Mg₃Hf₂ (R3̄m) by r2SCAN -> hull distance 39 meV/atom, energy of cohesion 3.54 eV atom⁻¹, DOS(EF) 0.40 per eV per atom, unenhanced Sommerfeld coefficient γ 4.75 mJ/(mol K²), theoretical density 6.30 g/cm3, SOC-corrected formation energy 0.032 eV atom⁻¹
Zr₂Mn₄P₃ (P6̄2m) by r2SCAN -> hull distance 26 meV/atom, energy of cohesion 4.73 eV atom⁻¹, DOS(EF) 0.44 per eV per atom, unenhanced Sommerfeld coefficient γ 9.27 mJ/(mol K²), theoretical density 6.56 g/cm3